{"formula": "LiAuCl2", "sg": "P6222", "xc": "hybrid DFT (HSE06)", "total spin moment [μB/formula unit]": 0.00}
{"formula": "Cs2TlF5", "sg": "Immm", "xc": "DFT (r2SCAN)", "total spin moment [μB/formula unit]": 0.00}
{"formula": "Sr7Pd17", "sg": "P-43m", "xc": "DFT (r2SCAN)", "total spin moment [μB/formula unit]": 0.00}
{"formula": "Pt3Te2", "sg": "R32", "xc": "DFT (r2SCAN)", "total spin moment [μB/formula unit]": 0.00}
{"formula": "Cs2MnCl6", "sg": "Fm-3m", "xc": "DFT (r2SCAN)", "remark": "other calculations of this phase find no net moment", "total spin moment [μB/formula unit]": 3.00}
{"formula": "LaGdO3", "sg": "P3m1", "xc": "DFT (r2SCAN)", "remark": "other calculations of this phase find no net moment", "total spin moment [μB/formula unit]": 7.0}
{"formula": "CaNi4In6", "sg": "P-6m2", "xc": "DFT (r2SCAN)", "total spin moment [μB/formula unit]": 0.00}
{"formula": "BeVLi2H6", "sg": "P21", "xc": "DFT (r2SCAN)", "total spin moment [μB/formula unit]": 0.00}
{"formula": "Rh3Ti4", "sg": "R-3", "xc": "DFT (r2SCAN)", "total spin moment [μB/formula unit]": 0.00}
{"formula": "spinel Rh2CdO4", "xc": "HSEsol", "total spin moment [μB/formula unit]": 0.00}
{"formula": "NiCo2V", "sg": "R-3m", "xc": "DFT (r2SCAN)", "remark": "doubtful", "total spin moment [μB/formula unit]": 1.14}
{"formula": "VHf5Te2", "sg": "I4/mcm", "xc": "r²SCAN+rVV10", "total spin moment [μB/formula unit]": 0.00}
{"formula": "CdCN2", "sg": "R-3m", "xc": "DFT (r2SCAN)", "total spin moment [μB/formula unit]": 0.00}
{"formula": "AcBi2", "sg": "Cmcm", "xc": "r²SCAN+rVV10", "total spin moment [μB/formula unit]": 0.00}
{"formula": "PdMnAgO4", "sg": "Imma", "xc": "r²SCAN+U", "total spin moment [μB/formula unit]": 0.00}
{"formula": "LiCe2RuO6", "sg": "C2/m", "xc": "BLYP+SOC", "remark": "another spin order may be lower", "total spin moment [μB/formula unit]": 1.00}